With DFT-PBE, we obtain for scheelite-type erbium vanadate a unit-cell volume of 283.4 Å³ and a number of formula units Z of 4.
With DFT-r2SCAN, we obtain for Nb2Pd (P4/nmm) a unit cell volume (Z = 2) of 102.0 Å³.
Calculations on Cu3Ra2O4Cl2 (I4/mmm, tetragonal) with DFT-r2SCAN yield a cell volume V (Z = 2) of 458.5 Å³.
Calculations on Ni2SeS (P-6m2, hexagonal) with PET-MAD-S 1.6 (machine-learned potential) yield a volume of the unit cell of 56.73 Å³ and a number of atoms in the cell of 4.
Calculations on Ca2TiNbO6 (P4/mmm) with DFT-PBE yield a cell volume V (Z = 1) of 124.1 Å³.
With DFT-r2SCAN, we obtain for VRu3TiSr6O18 (R3, rhombohedral) a unit cell volume (hexagonal axes, 87 atoms) of 1071 Å³ and a volume per atom of 12.31 Å³.
With PET-OMat-S (machine-learned potential), we obtain for Y2ZrN3 (P-3m1) a unit cell volume (Z = 1) of 82.07 Å³.
Calculations on FeYN2 (P4/nmm, tetragonal) with DFT-r2SCAN yield a conventional cell volume (Z = 2) of 109.0 Å³.
With DFT-r2SCAN, we obtain for Pt4Sc9Ge (P63/mmc, hexagonal) a conventional cell volume (Z = 2) of 553.3 Å³.
With r2SCAN+rVV10, we obtain for TlCaSCl (R3m, rhombohedral) a conventional cell volume (hexagonal axes, Z = 3) of 330.3 Å³.
With PET-MAD-S 1.6 (machine-learned potential), we obtain for V3C (Cmcm) a conventional cell volume of 171.2 Å³ and a number of atoms in the cell of 16.
Calculations on AgNCO (Cmcm, orthorhombic) with DFT (LDA) yield a unit cell volume (16 atoms) of 214.8 Å³ and a volume per atom of 13.43 Å³.
Calculations on CaPb2Se3 (Immm) with SevenNet-0 (machine-learned potential) yield a cell volume V of 347.8 Å³ and a number of atoms in the cell of 12.
Calculations on Ga8SbAs7 (F-43m, cubic) with DFT-HSE06 yield a conventional cell volume of 1515 Å³ and a number of formula units Z of 4.
Calculations on CoNbSi (F-43m, cubic) with SevenNet-l3i5 (machine-learned potential) yield a unit cell volume of 181.8 Å³ and a number of formula units Z of 4.
Calculations on Ag3Pt (Pnnm, orthorhombic) with PET-OMat-S (machine-learned potential) yield a volume of the conventional unit cell (8 atoms) of 136.4 Å³.
With HSEsol, we obtain for skutterudite iridium triantimonide a unit cell volume (32 atoms) of 780.2 Å³.
Calculations on Be4KP3 (P4/mmm, tetragonal) with r2SCAN+rVV10 yield a unit cell volume (Z = 1) of 124.2 Å³.
With DFT-r2SCAN, we obtain for AlPt5 (P-62m, hexagonal) a unit cell volume of 90.22 Å³ and a number of atoms in the cell of 6.
With DFT-HSE06, we obtain for InScBr6 (Fm-3m, cubic) a unit cell volume of 1202 Å³ and a number of atoms in the cell of 32.
Calculations on Sn2PtSrGe (I4mm, tetragonal) with DFT-r2SCAN yield a conventional cell volume (10 atoms) of 241.9 Å³ and a volume per atom of 24.19 Å³.
Calculations on Mo7AlSi15PO48 (P1, triclinic) with r2SCAN+U yield a unit cell volume of 843.1 Å³, a number of atoms in the cell of 72 and a volume per atom of 11.71 Å³.
Calculations on Ti2ZrPb3O9 (Cmmm, orthorhombic) with SevenNet-0 (machine-learned potential) yield a cell volume V (Z = 2) of 402.3 Å³.
With r2SCAN+rVV10, we obtain for FeBr2·2H2O (C2/m) a cell volume V (Z = 2) of 245.0 Å³ and a volume per atom of 13.61 Å³.
With DFT-r2SCAN, we obtain for Al2Ni4TiSc (P4/mmm, tetragonal) a conventional cell volume of 104.2 Å³ and a number of atoms in the cell of 8.
Calculations on CGe2Si5 (I-42m) with DFT-r2SCAN yield a cell volume V of 282.4 Å³, a number of atoms in the cell of 16 and a volume per atom of 17.65 Å³.
Calculations on CuNa2P (Cmcm, orthorhombic) with r2SCAN+rVV10 yield a unit cell volume of 305.8 Å³ and a number of formula units Z of 4.
Calculations on Cs2AgBiBr6 (Fm-3m) with r2SCAN+rVV10 yield a unit cell volume of 1418 Å³, a number of formula units Z of 4 and a volume per atom of 35.46 Å³.
With SevenNet-0 (machine-learned potential), we obtain for CoV2BaO8 (P-3, trigonal) (remark: doubtful: it relaxed to a cell whose proportions differ from the given one's by over 8%) a unit cell volume of 173.7 Å³ and a number of atoms in the cell of 12.
With DFT-r2SCAN, we obtain for MgTi2N3 (P-3m1) a unit-cell volume (Z = 1) of 57.84 Å³.
Calculations on Sn2Ir (Fm-3m, cubic) with revPBE+D3 yield a cell volume V (12 atoms) of 254.4 Å³.
Calculations on PbNiB2O6 (R-3, rhombohedral) with DFT-HSE06 yield a unit-cell volume (hexagonal axes) of 298.8 Å³ and a number of formula units Z of 3.